## Pnma ZrPtGe(001) on Ibam Ba2ZnSb2(110)
r2SCAN+rVV10 results
remark: this method failed a lab check: work of separation
work of separation: 1.28 J/m²

## Ca3CdBr6Cl2 (No. 12)
r2SCAN+rVV10 results
electron effective mass mn* (density of states): 0.54 m₀
effective density of states in the conduction band at 300 K: 1e+19 cm^-3
energy offset of the second conduction band from the first: 1.41 eV
hole effective mass: 3.7 m₀
valence band DOS mass: 5.0 m₀
effective DOS Nv (T = 300 K): 2.8e+20 cm^-3

## Rb2Sr2(CO3)3 (No. 199)
DFT-r2SCAN results
largest component of the Pockels tensor: 0.38 pm/V
maximum electro-optic figure of merit n³r: 1.52 pm/V
highest n³r normalized by the relative permittivity in the field direction: 0.20 pm/V
refractive index (RI): 1.588

## Ba2CuIrO6 (No. 87), at 300 K
DFT-r2SCAN results
lattice contribution to the thermal conductivity: 3.4 W/m·K
isotopically pure lattice thermal conductivity: 3.4 W/m·K
phonon thermal conductivity κph in grains of size 100 nm: 2.6 W/m·K
lattice heat diffusivity: 1.3 mm²/s
volumetric specific heat at constant volume: 2.60 MJ/(m³ K)
heat-capacity-weighted anharmonic linewidth-to-frequency ratio in percent: 3.4

## K5InSe4(110) surface (No. 61)
r2SCAN+rVV10 results
remark: perhaps lowered by a distortion
surface energy: 0.24 J/m²

## Sr2YMn2GaO7 (No. 46)
r2SCAN+U results
magnetic moment per atom: 0.00 μB per atom

## LaPdSb (No. 216)
r2SCAN+rVV10 results
formation energy relative to the convex hull: 32 meV per atom
cohesion energy: 5.06 eV/atom
density: 7.76 g/cm³
spin-orbit-corrected formation energy per atom: -1.230 eV/atom

## alpha-germanium telluride (No. 160), As atom occupying a Ge lattice site (AsGe), in the growth that favours it most
r2SCAN+rVV10 with HSE06 band edges results
defect formation energy at the valence band maximum (q = +1): 0.24 eV
defect formation energy at the valence band maximum (q = 0): 0.83 eV
defect formation energy at the valence band maximum (q = -1): 1.67 eV

## Mn4CuC2As (No. 187), on the lattice of Mn4AuC2As
DFT-PBEsol results
electronic density of states near the Fermi level (within about 0.2 eV): 0.540 states/eV per atom
near-EF spin polarization: -42.05 %
VRH shear modulus G: 68.26 GPa
modulus of elasticity (Hill average): 176.5 GPa
elastic stiffness c11: 252.0 GPa
elastic stiffness c12: 85.78 GPa

## NiIrSbO6 (No. 102)
r2SCAN+U results
formation energy relative to the convex hull: 34 meV per atom
density: 7.97 g/cm³
spin-orbit-corrected formation energy per atom: -1.309 eV/atom

## zincblende GeSi(100) surface (No. 216), outermost layer Si, subsurface Ge, from the bulk band edges
DFT-r2SCAN results
CBM depth below vacuum: 4.20 eV

## Sr3Bi2 (P-3m1)
DFT-r2SCAN results
remark: without LO-TO splitting
highest phonon wavenumber at q = 0 (without LO–TO splitting): 122 1/cm

## film of Ca(111) on V-terminated V2AlC(0001) (211 MAX type)
r2SCAN+rVV10 results
work of separation: 2.33 J/m²
work of adhesion (limited to the metal's work of cohesion): 1.12 J/m²
contact angle θ: 0 °
interfacial spacing d: 2.73 Å

## Rb3K2InCl6 (No. 12)
r2SCAN+rVV10 results
b-axis hole effective mass: 3.9 m₀
hole eff. mass (c direction): 5.8 m₀

## Zr2Au3 (No. 129)
DFT-r2SCAN results
logarithmic derivative of the magnetic moment with respect to volume: 1.82
modulus of hydrostatic compression: 150 GPa

## copper magnesium tin sulfide (No. 121)
r2SCAN+rVV10 results
formation energy: -0.73 eV/atom

## PbTcO4Cl (Pmn21)
DFT-r2SCAN results
occupation n_2p per O atom: 4.6
O 2p-band center vs. VBM (occupied states): -2.51 eV
occupation n_3p per Cl atom: 5.5
Cl 3p-band center vs. VBM (occupied states): -1.00 eV

## Cs2Li2PuO4 (No. 12)
DFT-HSE06 results
theoretical band gap Eg: 3.47 eV

## C14H8I2 (No. 15)
r2SCAN+rVV10 results
nearest-neighbour C–H distance: 1.08 Å
closest C–C contact distance: 1.37 Å
nearest-neighbour C–I distance: 2.11 Å

## PdCo3Ni3 (No. 160)
PBEsol+DMFT results
maximum long-time d-shell magnetic moment in the paramagnetic phase: 1.309 μ_B
maximum instantaneous local moment of a d shell: 1.789 μ_B
mass enhancement m*/m: 2.754

## PtTe5 (C2/m)
r2SCAN+rVV10 results
ε2^inter(3 eV): 7.2
ε2^inter(5 eV): 4.4

## Au4In4SnBi3 (No. 6)
PET-MAD-S 1.6 (machine-learned potential) results
bulk modulus K: 62 GPa

## K4CdP2 (No. 166)
WC results
formation energy: -0.40 eV/atom

## Ba2Nb5O9(001)/LiI(100)
r2SCAN+rVV10 results
remark: this method failed a lab check: work of separation
work of separation: 0.847 J/m²

## Na2Mg(SO3)2·2H2O (No. 2), free carriers (electrons)
r2SCAN+SOC results
thermopower S with 1e+18 carriers/cm³ at 900 K: -720 uV/K
thermopower S with 1e+19 carriers/cm³ at 900 K: -522 uV/K
thermopower S with 1e+20 carriers/cm³ at 900 K: -327 uV/K
thermopower S with 1e+21 carriers/cm³ at 900 K: -149 uV/K

## LaIrGe2 (No. 63)
DFT-r2SCAN results
bulk modulus K: 113 GPa

## In2O3–Ga2O3–SnO2 glass (36.4 mol% In2O3, 33.1 mol% Ga2O3, 30.5 mol% SnO2)
r2SCAN+rVV10 results
remark: a learned potential made the glass
density: 6.256 g/cm³
Young modulus: 116.582 GPa
mean coordination of the cations: 5.252
average bond length: 2.049 Å
energy of formation: -1.863 eV/atom

## MgNiFe4O8 (No. 160)
r2SCAN+U and HSE06 results
highest infrared-active longitudinal optical mode frequency: 691 1/cm

## Sc(10-10)–monolayer WSe2 interface
r2SCAN+rVV10 with HSE06 band edges results
remark: the sheet didn't stay whole; this method failed a lab check: a barrier's change between two contacts, against spectra
Schottky barrier height for electrons: 0.83 eV
Schottky barrier height for holes: 0.919 eV

## C12H12N4O4Zn (No. 2)
r2SCAN+rVV10 results
Pugh's ratio B/G: 3.20
vl: 3.30 km s⁻¹
sound velocity vT (shear mode): 1.55 km s⁻¹
Debye-averaged speed of sound: 1.74 km s⁻¹
Debye temperature TD: 242 K
κL,min: 0.77 W/m·K

## LaCdB5O10 (P21/c)
r2SCAN shifted to the HSE06 gap results
n∞: 1.75
electronic contribution to the dielectric constant: 3.07
index of refraction at 589 nm: 1.77
birefringence Δn at long wavelengths: 0.031
birefringence at 589 nm: 0.033
Abbe's number: 68

## AlPS2Se2 (P1)
DD-RSH-CAM results
theoretical band gap Eg: 3.30 eV